Calculated properties

## Pb$_4$Mg$_2$Se$_5$Te (P$\bar{3}$m1, trigonal)
DFT-HSE06 results
conventional cell volume: 327.8 Å³
number of formula units Z: 1

## VPtGe (P2$_1$/m, monoclinic)
DFT-HSE06 results
volume of the conventional unit cell: 85.86 Å³
number of atoms in the cell: 6

## Cd2SnSe2Te (I4/mmm)
DFT (LDA) results
unit-cell volume: 295.6 Å³
number of atoms in the cell: 12

## HfV$_2$O$_6$ (P4$_2$/mnm, tetragonal)
DFT-HSE06 results
cell volume: 191.0 Å³
number of formula units Z: 2
volume per atom: 10.61 Å³

## RbAu2PSe4 (I222)
DFT-r2SCAN results
volume of the conventional unit cell: 475.0 Å³
number of atoms in the cell: 16
volume per atom: 29.68 Å³

## AlIn3BP5 (Cm)
DFT-PBE results
volume of the conventional unit cell: 435.0 Å³
number of formula units Z: 2
volume per atom: 21.75 Å³

## NaRbAu$_2$ (P4/mmm, tetragonal)
DFT (LDA) results
unit cell volume: 97.03 Å³
number of formula units Z: 1

## Ti$_{10}$Mo$_7$Al$_{47}$ (Pmmm, orthorhombic)
DFT-r2SCAN results
conventional cell volume: 977.3 Å³
number of formula units Z: 1

## K$_3$TaS$_4$ (I$\bar{4}$3m, cubic)
r2SCAN+rVV10 results
unit-cell volume (Z = 2): 451.4 Å³

## GeV$_2$S$_5$ (C222, orthorhombic)
r2SCAN+rVV10 results
volume of the conventional unit cell: 2371 Å³
number of atoms in the cell: 128

## TlIr$_3$O$_6$ (Cmcm, orthorhombic)
DFT-r2SCAN results
unit cell volume: 649.6 Å³
number of atoms in the cell: 40

## Ag$_2$HgSnS$_2$Se$_2$ (P1, triclinic)
optPBE-vdW results
volume of the unit cell: 220.0 Å³
number of formula units Z: 1